Simulation summary

Task: estimate the r2SCAN+rVV10 result for Cmcm SrSn(111) on Pnma Sr2Ge(001).
Answer: shortest distance across the interface 2.82 Å and interface dipole potential 1.16 eV

Task: estimate the r2SCAN+rVV10 result for PrPt$_{2}$(111) on InSe(0001) [P6$_{3}$/mmc].
Answer: shortest distance across the interface 2.46 Å and interface dipole potential -2.53 eV

Q: What does r2SCAN+rVV10 give for K$_{2}$Te(110) on cubic PbTiO$_{3}$(110)?
A: The shortest distance across the interface is 2.56 Å and the interface dipole potential is -1.12 eV.

Task: estimate the r2SCAN+rVV10 result for HoTe(100) on Ga$_{2}$Te$_{5}$(121).
Answer: shortest distance across the interface 2.82 Å and interface dipole potential -1.28 eV

Q: What does r2SCAN+rVV10 give for TiC(100) on SiO$_{2}$(001) [P4$_{3}$2$_{1}$2]?
A: The shortest distance across the interface is 1.87 Å.

Q: What does r2SCAN+rVV10 give for ScPt$_{3}$(100) on FeSi$_{2}$(110)?
A: The shortest distance across the interface is 2.24 Å and the interface dipole potential is 0.243 eV.

Q: What does r2SCAN+rVV10 give for trigonal GeO$_{2}$(10$\bar{1}$0) on La$_{2}$Pd$_{2}$O$_{5}$(110)?
A: The shortest distance across the interface is 1.76 Å and the interface dipole potential is 2.93 eV.

Q: What does r2SCAN+rVV10 give for YMg(110) on Cu$_{2}$O(110)?
A: The shortest distance across the interface is 2.07 Å and the interface dipole potential is 0.15 eV.

Task: estimate the r2SCAN+rVV10 result for TmIn$_{3}$(110) on cubic ZnS(110).
Answer: shortest distance across the interface 2.58 Å and interface dipole potential -0.879 eV

Q: What does r2SCAN+rVV10 give for R-3m Pt3Te4(0001) on Fm-3m LiH(100)?
A: The shortest distance across the interface is 3.02 Å and the interface dipole potential is 0.354 eV.

Q: What does r2SCAN+rVV10 give for Fm-3m Au(111) on C2/c Bi2Ti4O11(20-1), fit 2?
A: The shortest distance across the interface is 2.27 Å and the interface dipole potential is 0.749 eV.

Task: estimate the r2SCAN+rVV10 result for tetragonal YSi$_{2}$(001) on NaInS$_{2}$(10$\bar{1}$4).
Answer: shortest distance across the interface 2.81 Å and interface dipole potential 0.39 eV

Q: What does r2SCAN+rVV10 give for TiH$_{2}$(101) on Ca$_{4}$Bi$_{2}$O(001)?
A: The shortest distance across the interface is 2.29 Å and the interface dipole potential is 1.02 eV.

Q: What does r2SCAN+rVV10 give for HfW$_{2}$(110) on Cu$_{2}$GeS$_{3}$(010)?
A: The shortest distance across the interface is 2.30 Å and the interface dipole potential is -0.60 eV.

Q: What does r2SCAN+rVV10 give for CuRhO$_{2}$(10$\bar{1}$4) on BaS$_{3}$(100)?
A: The shortest distance across the interface is 2.07 Å.

Q: What does r2SCAN+rVV10 give for TmIn$_{3}$(111) on hexagonal GaN(0001)A?
A: The shortest distance across the interface is 2.17 Å and the interface dipole potential is 0.390 eV.

Task: estimate the r2SCAN+rVV10 result for Ta$_{5}$Ge$_{3}$(110) on AlSb(110).
Answer: shortest distance across the interface 2.48 Å and interface dipole potential -0.36 eV

Task: estimate the r2SCAN+rVV10 result for Fm-3m HgF2(100) on Fd-3m Si(100), fit 3.
Answer: shortest distance across the interface 1.68 Å and interface dipole potential 1.20 eV

Task: estimate the r2SCAN+rVV10 result for YB$_{6}$(110) on GdAlO$_{3}$(100).
Answer: shortest distance across the interface 1.45 Å and interface dipole potential 1.83 eV

Q: What does r2SCAN+rVV10 give for Zr(0001) on BaSrTi$_{2}$O$_{6}$(100) [perovskite (110)]?
A: The shortest distance across the interface is 2.12 Å and the interface dipole potential is 0.66 eV.

Task: estimate the r2SCAN+rVV10 result for ZnGa$_{2}$O$_{4}$(100) on orthorhombic CsPbBr$_{3}$(010).
Answer: shortest distance across the interface 2.27 Å

Q: What does r2SCAN+rVV10 give for LaRh$_{2}$(111) on GaSe(0001) [P6$_{3}$/mmc]?
A: The shortest distance across the interface is 2.35 Å and the interface dipole potential is -1.17 eV.

Q: What does r2SCAN+rVV10 give for P4/mmm MnPt(001) on I-42d AgAlS2(101)?
A: The shortest distance across the interface is 2.56 Å and the interface dipole potential is 0.03 eV.

Q: What does r2SCAN+rVV10 give for Cu$_{3}$Sn(100) on YFeO$_{3}$(110)?
A: The shortest distance across the interface is 1.95 Å and the interface dipole potential is 0.32 eV.

Task: estimate the r2SCAN+rVV10 result for FeAl$_{6}$(001) on AlNbO$_{4}$(001).
Answer: shortest distance across the interface 1.80 Å and interface dipole potential 0.93 eV

Q: What does r2SCAN+rVV10 give for CoSi(110) on BP(110)?
A: The shortest distance across the interface is 1.93 Å and the interface dipole potential is -0.31 eV.

Q: What does r2SCAN+rVV10 give for I-42d SiO2(101) on I41/amd ZrSiO4(110)?
A: The shortest distance across the interface is 1.66 Å.

Q: What does r2SCAN+rVV10 give for Pm-3m Pd3Sn(110) on Fd-3m ZnAl2O4(110)?
A: The shortest distance across the interface is 2.18 Å and the interface dipole potential is -0.74 eV.

Q: What does r2SCAN+rVV10 give for Ra(100) on Ba$_{3}$SiO$_{5}$(001)?
A: The shortest distance across the interface is 2.66 Å and the interface dipole potential is 2.80 eV.

Q: What does r2SCAN+rVV10 give for In(101) on NiSb(0001)?
A: The shortest distance across the interface is 2.48 Å.

Q: What does r2SCAN+rVV10 give for Ir(100) on PbZrO$_{3}$(001)?
A: The shortest distance across the interface is 2.06 Å and the interface dipole potential is 1.70 eV.

Q: What does r2SCAN+rVV10 give for HoS(100) on triclinic HfZrO$_{4}$(101) [baddeleyite (-101)]?
A: The shortest distance across the interface is 2.16 Å and the interface dipole potential is -0.235 eV.